We ran DFT (r2SCAN) on TiV8Zn3Ga2C4 (P-6m2) and found that its E_f is -0.46 eV atom⁻¹.

We ran SCAN+rVV10 on the calcium palladium aluminum germanide CaPdAlGe (R3m) (remark: doubtful: it includes the strain energy of another functional's geometry) and found that its E_f is -0.73 eV atom⁻¹.

When TaNbMoS5Se (P1) is calculated with r2SCAN+D3(BJ)-ATM, the E_f is -1.14 eV atom⁻¹.

We ran DFT (r2SCAN) on Cu6Si (R-3m) and found that its E_f is -0.01 eV atom⁻¹.

We ran SevenNet-l3i5 (machine-learned potential) on the lanthanum yttrium bismuth antimonide La2Y2BiSb (Imma) and found that its E_f is -0.81 eV atom⁻¹.

We ran DFT (PBEsol) on MnFePtPd (Imm2) and found that its E_f is -0.10 eV atom⁻¹.

We ran DFT (r2SCAN) on ordered Zr0.5Ti0.5As (P63mc) and found that its E_f is -1.19 eV atom⁻¹.

When intermetallic Ta5Nb6Pt (Immm) is calculated with DFT (r2SCAN), the E_f is -0.14 eV atom⁻¹.